Computed values

[r2SCAN+D4] As2Ge4Te7 in R-3m, no. 166: barrier to sliding = 1.80 meV/Å²
[r2SCAN+D4] LaSSe2 in Cmcm, no. 63: barrier to sliding = 2.64 meV/Å², barrier to sliding, at the harder gap if there are two = 2.64 meV/Å²